Computed values

formula, symmetry, method, result
La6 Sn1 Te5, C2/m, r2SCAN+rVV10, C46 24.3 GPa
B2 Gd1 Os1, Pnma, r2SCAN, C44 161 GPa; C55 137 GPa; C66 111 GPa
Ag3 K3 Se8 Ta2, C2/c, r2SCAN+rVV10, C11 33.9 GPa; C12 10.4 GPa; C13 10.5 GPa; C22 56.2 GPa; C23 13.4 GPa; C33 29.5 GPa
Al1 Ga1 Ti2, P4/mmm, r2SCAN, C11 218 GPa; C12 68.6 GPa; C13 89.4 GPa; C33 194 GPa; C44 120 GPa; C66 53.6 GPa
Ni₂Si (dinickel silicide), P6̄2m, r2SCAN, C11 355 GPa; C12 183 GPa; C13 187 GPa; C33 212 GPa; C44 118 GPa
Ca5N2S2, C2/m, r2SCAN, C46 7.6 GPa
P2 S6 Ti1, Fdd2, r2SCAN+rVV10, C44 13.3 GPa; C55 1.0 GPa; C66 11.8 GPa
Bi2ZnPtO6, P21/c, r2SCAN, C11 190 GPa; C12 77.2 GPa; C13 71.6 GPa; C22 153 GPa; C23 98.4 GPa; C33 157 GPa
C₆H₆CuN₈O₄, P2₁/c, r2SCAN+rVV10, C44 17.6 GPa; C55 10.4 GPa; C66 19.7 GPa; C15 5.7 GPa; C25 1.8 GPa; C35 6.0 GPa
TaW2B4, Immm, r2SCAN, C44 255 GPa; C55 237 GPa; C66 266 GPa
Al4 Eu1 Ir1 Si2, P4/mmm, r2SCAN, C11 174 GPa; C12 61.8 GPa; C13 72.8 GPa; C33 160 GPa; C44 64.8 GPa; C66 50.1 GPa
Cl3 Fe1 K1, Pnma, r2SCAN+U, C44 15.4 GPa; C55 12.8 GPa; C66 19.8 GPa
F1 Np1 O4 P1, P2₁/c, r2SCAN, C44 75.5 GPa; C55 14.0 GPa; C66 42.3 GPa; C15 -0.7 GPa; C25 -14.7 GPa; C35 -19.1 GPa
Cu3VSeS3, R3m, r2SCAN, C11 77.8 GPa; C12 25.0 GPa; C13 31.5 GPa; C33 75.5 GPa; C44 33.0 GPa; C14 7.1 GPa
Ca3 Rh4 Sn2, C2/m, r2SCAN, C44 33.2 GPa; C55 27.1 GPa; C66 25.3 GPa; C15 0.7 GPa; C25 8.3 GPa; C35 17.6 GPa
Mg2 Nb2 O7, P1̄, r2SCAN, C44 45.5 GPa; C55 39.3 GPa; C66 29.2 GPa; C14 3.5 GPa; C15 7.1 GPa; C16 -0.4 GPa